Simulation summary

| Crystal | Symmetry | Case | Theory | Remark | Result |
|---|---|---|---|---|---|
| L12 NbRu3 | Pm-3m | - | r2SCAN | - | highest phonon frequency 220 cm-1; mean phonon frequency 154 cm-1; Debye temperature of the mean phonon frequency 295 K; widest phonon gap 0 cm-1; zero point energy 28.6 meV/atom; isochoric specific heat at 298 K 0.240 J/(g K) |
| film of cubic Co(111) on rhombohedral BaGeF₆(11-20) | - | - | r2SCAN+rVV10 | this method failed a lab check: work of separation | work of separation 0.40 J/m² |
| Rb₂Tl₃InCl₆ | C2/m | - | r2SCAN+rVV10 | - | field gradient Vzz (Rb) -0.34 ×10²¹ V/m²; field gradient's asymmetry (Rb) 0.33; quadrupole coupling size (Rb) 1.11 MHz; highest NQR line (Rb) 0.566 MHz; field gradient Vzz (In) -0.80 ×10²¹ V/m²; field gradient's asymmetry (In) 0.21 |
| CuGaSi₂O₆ | R3 | biaxially strained by +1% in the (0001) plane | rSCAN | - | mean electron mass 0.36 m_e |